First-principles data

compound, symmetry, functional, remark, M_tot per f.u. [μB]
Rb3MnH6, Fm-3m, BLYP, -, 2.0
TlAt, Fm-3m, DFT-HSE06, -, 0.00
VSiSb, P4/nmm, DFT-PBE, -, 0.00
Zn₂SnO₄ (zinc tin oxide), P4₁22, DFT-HSE06, -, 0.00
MoMnN, P2/c, DFT-PBE, another spin order may be lower, 2.04
IrPd₄Pt₄ intermetallic, I4/mmm, DFT-r2SCAN, -, 3.97
Ca2InN, P63/mmc, DFT-r2SCAN, -, 0.00
Ag₂O (silver oxide), I4₁/amd, DFT-r2SCAN, -, 0.00
MnVO₄ (manganese vanadium oxide), Cc, r2SCAN+U, -, 4.00
InCuCo₂Hf₃Sb₂, P3m1, DFT-r2SCAN, -, 0.00
NaKC₆Cl, R3m, r2SCAN+rVV10, -, 0.00
YbVO₄ (ytterbium vanadium oxide), I4₁/amd, r2SCAN0, -, 1.00
K₂InBi intermetallic, P4₁, DFT-r2SCAN, -, 0.00
LuMn₂Si₂ (lutetium manganese silicide), I4/mmm, DFT-r2SCAN, -, 0.00
SnCa₁₄Ge₁₇O₄₈, P1, DFT-r2SCAN, -, 0.00
cubic InSc₃, -, DFT-r2SCAN, -, 1.90
Zr₂Os₃Ir intermetallic, Cmcm, DFT-r2SCAN, -, 0.00
Pr₂₄Mg₇Ir intermetallic, P4/mmm, DFT-r2SCAN, 4f moments left out, 0.00
NaNbN₂ (sodium niobium nitride), Pna2₁, DFT-r2SCAN, -, 0.00
Pb₅Zn₂F₁₄ (lead zinc fluoride), Cmce, DFT-r2SCAN, -, 0.00
TiAu₂ intermetallic, I4/mmm, DFT (LDA), in its own antiferromagnetic order, 0.00
Cd₁₅Be₈RuO₂₄ (cadmium beryllium ruthenium oxide), P1, r2SCANh, the magnetic order is undecided, 4.00
FeNaCs₂Cl₆ double perovskite, -, PBEsol+U, other calculations of this phase find no net moment, 5.0
Co4Ir3, Immm, DFT-r2SCAN, -, 0.00
Ni₅Cu₁₀C₂ (nickel copper carbide), P-3m1, DFT-r2SCAN, the magnetic order is undecided, 0.89
Sr₁₂Pd₆Bi intermetallic, Im-3, DFT-r2SCAN, -, 1.61
Na₄MgNp₃N₈ (sodium magnesium neptunium nitride), R-3m, DFT-r2SCAN, -, 1.00
Ti5Cu6Al, Immm, r2SCAN+rVV10, another spin order may be lower, 4.49
TaMoTe₄ (tantalum molybdenum telluride), Pm, r2SCAN+rVV10, -, 0.00
KIF₆, R-3, vdW-DF-cx, -, 0.00
Hf2TaMn3, P63/mmc, DFT-r2SCAN, -, 0.00
Al₅Sb₃Te₃, Pmm2, r2SCANh, -, 0.00